Computed values

Task: estimate the HSE06, as a correction to r²SCAN+rVV10 result for the (100) surface of Mg2HgTe3 (Imm2).
Answer: surface ionization energy I from DFT-HSE06 6.04 eV and E_vac − E_CBM (HSE06, most stable face) 4.00 eV

Q: What does r²SCAN give for crystalline MgNb on an a-HfSiO4 substrate, with 7 interfacial O atoms per nm² (remark: a learned potential made the glass; this method failed its lab check)?
A: The effective metal work function is 3.597 eV.

Task: estimate the r²SCAN result for V4Ga2N (I4_1/amd).
Answer: real relative permittivity (n² − k²) at 633 nm 0.59 and dielectric loss factor ε″ at 633 nm wavelength 25

Q: What does HSE give for SrCaMgSbP (Cmc2_1)?
A: The calculated smallest direct band-gap energy Eg,dir is 1.50 eV, the calculated band gap with SOC is 1.36 eV and the calculated smallest direct gap including spin–orbit coupling (SOC) is 1.46 eV.